Simulation summary

[AM05] Co2Mn3 in C2/m (remark: not the ground state): net moment m per formula unit = 0.00 Bohr magnetons
[mTASK] WCo8 in I4/mmm: net moment = 14.47 μB/formula unit
[r²SCAN] Ag8Zn4MnSc3F28 in Pm (remark: the magnetic order is undecided): magnetic moment = 4.00 μB/formula unit
[r²SCAN] RbKAu in Pnma: magnetic moment = 0.00 μB/formula unit